Q: What does r²SCAN give for Zr3AuN (Cmcm)?
A: The energy above hull is 0.0 meV/atom, the cohesive energy is 6.21 eV/atom, the states at Fermi level is 0.63 per eV per atom, the unenhanced Sommerfeld coefficient is 7.40 mJ/(mol K²), the density is 9.17 g/cm³ and the formation energy with spin-orbit coupling is -1.174 eV/atom.

Q: What does r²SCAN give for Sr2Pt2Ga3Sn (Cm)?
A: The energy above hull is 41 meV/atom, the cohesive energy is 4.14 eV/atom, the states at Fermi level is 0.41 per eV per atom, the unenhanced Sommerfeld coefficient is 7.68 mJ/(mol K²), the density is 8.26 g/cm³ and the formation energy with spin-orbit coupling is -0.790 eV/atom.